| Crystal | Symmetry | Case | Method | Electronic heat capacity coefficient γ [mJ/(mol K²)] |
|---|---|---|---|---|
| orthorhombic Ni2BiS | Pmma | 2D form, 1L | PBEsol+DMFT | 6.820 |
| tetragonal NdCo2P2(101) slab | I4/mmm | 7.1 Å slab | PBEsol+DMFT | 8.495 |
| cubic PtPdSi2 | Fm-3m | - | PBEsol+DMFT | 3.056 |
| orthorhombic MgPt4Ni3Pd | Fmm2 | - | PBEsol+DMFT | 45.504 |
| MoSiSb | I4mm | - | PBEsol+DMFT | 3.675 |
| cubic V3W5 | Im-3m | lattice parameters set to Nb3W5 values | PBEsol+DMFT | 13.112 |
| tetragonal LiZn3Sc8Ni4 | I4/mmm | - | PBEsol+DMFT | 24.10 |
| Ni6Cu3Sn2Sb | P-3m1 | (10-10) surface, 3.6 Å film | PBEsol+DMFT | 22.14 |
| tetragonal BaPdCuSb2 | P4/nmm | - | PBEsol+DMFT | 4.285 |
| orthorhombic Ca2ZnNi2 | Immm | -0.8% (100) biaxial strain | PBEsol+DMFT | 7.380 |
| YRuGe3 | I4mm | - | PBEsol+DMFT | 4.540 |
| Heusler NbCo2Al | Fm-3m | - | PBEsol+DMFT | 27.020 |